Calculated properties

V₂Te₂O₉ (space group P2₁/c, #14), point defect Oᵢ, in the growth environment that most promotes this defect by r2SCAN with HSE06 band edges (remark: further charges may be stable) => formation energy with Fermi level at valence band top (charge -2) 7.13 eV
NaAgZnF₄ (space group Imma, #74), point defect Zn(Na), in the growth environment that most promotes this defect by r2SCAN with HSE06 band edges (remark: further charges may be stable) => formation energy with Fermi level at valence band top (charge -1) 5.88 eV